First-principles data

- rhombohedral Ag3MoO3F3 (space group R3), n-type carriers: HSE06 + spin-orbit coupling Seebeck coefficient S at T = 300 K and doping concentration 1e+18 cm⁻³ -611 μV K⁻¹, Seebeck coefficient S at T = 300 K and doping concentration 1e+19 cm⁻³ -413 μV K⁻¹, Seebeck coefficient S at T = 300 K and doping concentration 1e+20 cm⁻³ -218 μV K⁻¹, Seebeck coefficient S at T = 300 K and doping concentration 1e+21 cm⁻³ -51 μV K⁻¹
- monoclinic AgCuO2 (space group C2/m), hole carriers: HSE06 + spin-orbit coupling Seebeck coefficient S at T = 300 K and doping concentration 1e+18 cm⁻³ 683 μV K⁻¹, Seebeck coefficient S at T = 300 K and doping concentration 1e+19 cm⁻³ 485 μV K⁻¹, Seebeck coefficient S at T = 300 K and doping concentration 1e+20 cm⁻³ 290 μV K⁻¹, Seebeck coefficient S at T = 300 K and doping concentration 1e+21 cm⁻³ 118 μV K⁻¹
- monoclinic C6H18O8P2Zn (space group C2/c), n-type carriers: HSE06 + spin-orbit coupling Seebeck coefficient S at T = 300 K and doping concentration 1e+18 cm⁻³ -547 μV K⁻¹, Seebeck coefficient S at T = 300 K and doping concentration 1e+19 cm⁻³ -350 μV K⁻¹, Seebeck coefficient S at T = 300 K and doping concentration 1e+20 cm⁻³ -162 μV K⁻¹, Seebeck coefficient S at T = 300 K and doping concentration 1e+21 cm⁻³ -27 μV K⁻¹
- La2CuAlS5 (space group Cmc21), electrons: HSE06 + spin-orbit coupling Seebeck coefficient S at T = 300 K and doping concentration 1e+18 cm⁻³ -456 μV K⁻¹, Seebeck coefficient S at T = 300 K and doping concentration 1e+19 cm⁻³ -262 μV K⁻¹, Seebeck coefficient S at T = 300 K and doping concentration 1e+20 cm⁻³ -97 μV K⁻¹, Seebeck coefficient S at T = 300 K and doping concentration 1e+21 cm⁻³ -21 μV K⁻¹
- scheelite-type ThGeO4, n-type carriers: r²SCAN + spin-orbit coupling Seebeck coefficient S at T = 300 K and doping concentration 1e+18 cm⁻³ -441 μV K⁻¹, Seebeck coefficient S at T = 300 K and doping concentration 1e+19 cm⁻³ -248 μV K⁻¹, Seebeck coefficient S at T = 300 K and doping concentration 1e+20 cm⁻³ -93 μV K⁻¹, Seebeck coefficient S at T = 300 K and doping concentration 1e+21 cm⁻³ -79 μV K⁻¹
- monoclinic Y4Te3S4 (space group C2/m), n-type carriers: HSE06 + spin-orbit coupling Seebeck coefficient S at T = 300 K and doping concentration 1e+18 cm⁻³ -518 μV K⁻¹, Seebeck coefficient S at T = 300 K and doping concentration 1e+19 cm⁻³ -327 μV K⁻¹, Seebeck coefficient S at T = 300 K and doping concentration 1e+20 cm⁻³ -185 μV K⁻¹, Seebeck coefficient S at T = 300 K and doping concentration 1e+21 cm⁻³ -61 μV K⁻¹
- triclinic SiAsS (space group P-1), hole carriers: HSE06 + spin-orbit coupling Seebeck coefficient S at T = 300 K and doping concentration 1e+18 cm⁻³ 538 μV K⁻¹, Seebeck coefficient S at T = 300 K and doping concentration 1e+19 cm⁻³ 341 μV K⁻¹, Seebeck coefficient S at T = 300 K and doping concentration 1e+20 cm⁻³ 156 μV K⁻¹, Seebeck coefficient S at T = 300 K and doping concentration 1e+21 cm⁻³ 39 μV K⁻¹
- tetragonal Cu3PS4 (space group I-42m), n-type carriers: r²SCAN + spin-orbit coupling (remark: The undoped crystal's own electrons and holes change the coefficient by 10 μV/K or more up to 10¹⁸ per cm³ at 900 K, and the second set's often at heavier doping and lower temperature too. Those values hang on the gap, and on giving electrons and holes the same relaxation time. r2SCAN usually makes a gap too narrow. HSE06 gives these bands a gap of 2.11 eV) Seebeck coefficient S at T = 300 K and doping concentration 1e+18 cm⁻³ -503 μV K⁻¹, Seebeck coefficient S at T = 300 K and doping concentration 1e+19 cm⁻³ -308 μV K⁻¹, Seebeck coefficient S at T = 300 K and doping concentration 1e+20 cm⁻³ -136 μV K⁻¹, Seebeck coefficient S at T = 300 K and doping concentration 1e+21 cm⁻³ -55 μV K⁻¹